Simulation summary

We ran r²SCAN+rVV10 on La₈P₃Te₃S in R-3m and found that its bulk modulus is 63 GPa.
When Ba₆SnO₈ (barium tin oxide) in Fm-3m is calculated with SevenNet-0 (machine-learned potential), the bulk modulus is 68 GPa.
When CsBaTaO₄ (cesium barium tantalum oxide) in P4/nmm is calculated with r²SCAN+rVV10, the bulk modulus is 83 GPa.
When CaInCrSe₄ (calcium indium chromium selenide) in Imma is calculated with r²SCAN, the bulk modulus is 57 GPa.
We ran r²SCAN on Na₆ZnS₄ (sodium zinc sulfide) in P6₃mc and found that its bulk modulus is 34 GPa.
When intermetallic LaMgAuGa₂ in Imm2 is calculated with r²SCAN, the bulk modulus is 78 GPa.
We ran EAM (force field) on intermetallic AgTaWMo in Cmm2 and found that its bulk modulus is 189 GPa.
We ran r²SCAN on intermetallic FeCo₄Ni₄ in I4/mmm and found that its bulk modulus is 216 GPa.
We ran r²SCAN+rVV10 on Sn₂Ge₂O₇ in P-1 and found that its bulk modulus is 86 GPa.
When intermetallic MgTiCu₄In₂ in P4/mmm is calculated with r²SCAN, the bulk modulus is 107 GPa.
When intermetallic ZrZn₅ in Cmmm is calculated with HISS, the bulk modulus is 95 GPa.
We ran r²SCAN+rVV10 on C₁₀H₆Cl₆N₂Zn in P-4b2 and found that its bulk modulus is 17 GPa.
When GdB₆ (gadolinium boride) in Pm-3m is calculated with revPBE+D3, the bulk modulus is 176 GPa. In experiments on it, the bulk modulus is 190 GPa (single crystal, 298 K, X-ray compression).
When Ag₂PbBr₄ (silver lead bromide) in C2/m is calculated with HSE06 (remark: doubtful: the cell is unstable against strain in DFT), the bulk modulus is 10 GPa.
We ran r²SCAN on SrB₆ (strontium boride) in Pm-3m and found that its bulk modulus is 153 GPa.
We ran r²SCAN on intermetallic Ca₂ZnIn₂ in C2/m and found that its bulk modulus is 43 GPa.